r2SCAN with HSE06 band edges run on SrY2O4 (space group Pnma), O vacancy, site 4c at 0.49 0.25 0.28 (remark: further charges may be stable) finished: transition level above valence band (+2/+1) = 3.01 eV, transition level below conduction band (+2/+1) = 2.29 eV, transition level above valence band (+1/0) = 4.29 eV, transition level below conduction band (+1/0) = 1.02 eV